Calculated properties

GGA-PBEsol run on Sr4PtAu (space group P4/mmm, tetragonal) finished: unit-cell volume (6 atoms) = 202.8 Å³
EAM (force field) run on Fe2PdPt6 (space group C2/m) finished: unit-cell volume (Z = 2) = 252.0 Å³